DFT results

Calculations on Rb₂LaUTe₄ (space group P2/m) with r²SCAN+rVV10 yield an average electron effective mass of 0.54 m₀.
Calculations on RbLiHfSe₃ (space group P2₁/m) with r²SCAN+rVV10 yield an average electron effective mass of 0.73 m₀.
Calculations on C26H32N10NiS2 (space group P-1) with r²SCAN+rVV10 yield an average electron effective mass of 47.00 m₀.
Calculations on K₂ZrCl₄F₂ (space group C2/m) with r²SCAN+rVV10 yield an average electron effective mass of 2.40 m₀.
Calculations on SnPt₂O₆ (space group C2/m) with rVV10 (remark: doubtful) yield an average electron effective mass of 0.95 m₀.
Calculations on RbMgAuTe₂ (space group Cmme) with DFT-HSE06 (remark: doubtful) yield an average electron effective mass of 0.33 m₀.
With DFT-r2SCAN, we obtain for Sb₆TeO₁₂ (space group R3̄) an average electron effective mass of 2.00 m₀.
With DFT-r2SCAN, we obtain for K₂Tl₄O₇ (space group P3̄1m) an average electron effective mass of 0.22 m₀.
With DFT-HSE06, we obtain for CsScCdI₆ (space group P312) an average electron effective mass of 0.91 m₀.
Calculations on Sr2InNbO6 (space group C2/m) with DFT-r2SCAN yield an average electron effective mass of 0.90 m₀.
With DFT-PBEsol, we obtain for Cd₈S₆TeSe (space group Pm) an average electron effective mass of 0.10 m₀.
Calculations on KInCl₄ (space group I4̄) with DFT-PBEsol yield an average electron effective mass of 0.64 m₀.